With DFT-r2SCAN, we obtain for Y2CuInS4 [Cmcm] (at 300 K) a frequency below which heat is carried (50%) of 70 cm-1 and a frequency below which heat is carried (90%) of 160 cm-1.

Calculations on holes in Pd3P2Se6S2 [P-3m1] with HSE06 + spin-orbit coupling yield a Seebeck coefficient at 600 K (doping 1e+18 per cm³) of 744 μV/K, a Seebeck coefficient at 600 K (doping 1e+19 per cm³) of 546 μV/K, a Seebeck coefficient at 600 K (doping 1e+20 per cm³) of 348 μV/K and a Seebeck coefficient at 600 K (doping 1e+21 per cm³) of 152 μV/K.

With DFT-r2SCAN, we obtain for Ba3ZnSn3 [C2/m] a nearest neighbours (Zn–Sn) of 2.81 Å, a nearest neighbours (Sn–Sn) of 2.99 Å and a nearest neighbours (Ba–Sn) of 3.51 Å.

Calculations on NbPdCu2 [Pmmn] with DFT-r2SCAN yield a field gradient Vzz (Nb) of 3.95 ×10²¹ V/m², a field gradient's asymmetry (Nb) of 0.62, a quadrupole coupling size (Nb) of 30.5 MHz, a highest NQR line (Nb) of 4.93 MHz, a field gradient Vzz (Pd) of 4.23 ×10²¹ V/m² and a field gradient's asymmetry (Pd) of 0.37.